Computed values

* CrVAsO6 in P42nm, at 300 K: r2SCAN+U frequency below which heat is carried (50%) 102 cm-1, frequency below which heat is carried (90%) 268 cm-1
* KErSe2 in R-3m, rhombohedral: r2SCAN+rVV10 mean electron mass 0.51 electron masses
* indium niobate (InNbO4) in C2/m, monoclinic: HSE06 net moment 0.0 μB per atom
* Ca2InNbO6 in P2_1/c, monoclinic, at T = 300 K: r2SCAN lattice thermal conductivity within one 100 nm grain (a) 3.3 W/(m K), lattice thermal conductivity within one 100 nm grain (b) 3.2 W/(m K), lattice thermal conductivity within one 100 nm grain (c) 3.5 W/(m K)
* LaMg5Cu2 in Immm: r2SCAN (remark: metallic, and in good metals electrons carry most of the heat) bulk over shear modulus 2.19, longitudinal sound speed 4.71 km/s, transverse sound speed 2.51 km/s, mean sound speed 2.80 km/s, Debye temperature 299 K, minimum lattice thermal conductivity 0.69 W/(m K)
* double perovskite Cs2NaScBr6 in Fm-3m, cubic: PBEsol (remark: without LO-TO splitting) top optical phonon 244 cm⁻¹
* BaCu2(PO4)2 in P-1, triclinic: r2SCAN elastic constant (C11) 187 GPa, elastic constant (C12) 68.8 GPa, elastic constant (C13) 43.2 GPa, elastic constant (C22) 125 GPa, elastic constant (C23) 40.9 GPa, elastic constant (C33) 77.0 GPa
* Y2ZrGeTe6 in Fdd2, orthorhombic: r2SCAN+rVV10 density 5.58 g/cm³, energy above competing phases 57 meV/atom, cohesive energy 4.50 eV/atom
* CsCo2AsBr8 in R-3, rhombohedral: r2SCAN+U+rVV10 field gradient Vzz (Cs) 5.11 ×10²¹ V/m², field gradient's asymmetry (Cs) 0.00, quadrupole coupling size (Cs) 0.424 MHz, highest NQR line (Cs) 0.091 MHz, field gradient Vzz (Co) 1.01 ×10²¹ V/m², field gradient's asymmetry (Co) 0.00
* Sr2YFe3O9 in P-3m1: TM (remark: doubtful: it includes the strain energy of another functional's geometry) energy of formation -2.3 eV per atom
* PbSnSe2 in P4/nmm, (100) surface, 8.5 Å film: PBEsol surface electron affinity 3.7 eV
* Ir7Cu in Fm-3m, cubic, at the lattice parameters of Pt7Cu: HSE06 (remark: doubtful) density of states within about 0.2 eV of the Fermi level 0.748 states/eV per atom
* gadolinium tantalate (GdTaO4) in P2/c, monoclinic, +1% isotropic strain within the (001) plane: r2SCAN lowest optical phonon at the zone centre (negative if imaginary) 101.8 cm⁻¹
* La2Cu3Sn6 in I4mm: PBEsol density of states within about 0.4 eV of the Fermi level 0.387 states/eV per atom
* La2TiRh4Sb3 in P-4m2, tetragonal: r2SCAN calculated band gap with spin-orbit coupling 0.00 eV
* Gd3AlO6 in Cmc2_1, orthorhombic: r2SCAN net moment 0.7 μB per atom
* barium titanate (BaTiO3) in Amm2, orthorhombic, La_Ba center: r2SCAN with HSE06 band edges (remark: further charges may be stable; By its imaginary polar vibration the perfect crystal would distort at 0 K, and these numbers are for the undistorted form) unpaired electrons (charge +1) 0.00, unpaired electrons (charge 0) 1
* Sc4MgNi5 in P4/mmm, tetragonal: r2SCAN reflectance (450 nm) 38 %, reflectance (550 nm) 36 %, reflectance (633 nm) 47 %, reflectance (650 nm) 49 %
* CsCuCrCl6 in C2, monoclinic: r2SCAN+U+rVV10 shifted to the HSE06 gap onset of direct absorption at 1 per μm 2.90 eV, calculated onset above band gap 0.03 eV, onset of direct absorption at 10 per μm 3.69 eV, direct absorption at 589 nm 0.00 per μm, efficiency of an ideal solar cell 0.5 μm thick by direct absorption 2.6 %
* 1T-Gd2CCl2: r2SCAN+rVV10 Curie Weiss temperature 12 K
* Fe2PtAu in P4/mmm, tetragonal: r2SCAN interband ε2 (0.5 eV) 33, interband ε2 (0.75 eV) 32, interband ε2 (1 eV) 26, interband ε2 (1.25 eV) 24, interband ε2 (1.5 eV) 25, interband ε2 (2 eV) 21
* hexagonal perovskite Ba3MgRu2O9, (10-10)-oriented surface, outermost layer Ba2O2 (out of Ba2Ru2O2), subsurface 2 O, 2 Ru (out of Ba2Ru2O2) and 4 O: r2SCAN moment within spheres of topmost atoms (Ru) 1.33 μB
* BaGd2O4 in Pnma, orthorhombic: HSE06 (remark: without scattering by spins) lattice thermal conductivity along a at 300 K by the Boltzmann equation in HSE06 2.96 W/(m K), lattice thermal conductivity along b at 300 K by the Boltzmann equation in HSE06 6.48 W/(m K), lattice thermal conductivity along c at 300 K by the Boltzmann equation in HSE06 2.56 W/(m K), mean lattice thermal conductivity with one isotope of each element at 300 K by the Boltzmann equation in HSE06 4.03 W/(m K), lattice thermal conductivity in its best direction at 300 K by the Boltzmann equation in HSE06 6.48 W/(m K)
* CsCl-type MnRh, ε_biax = +2.4% in the (110) plane, all other strains zero: PBEsol+SOC net moment 2.1 μB per atom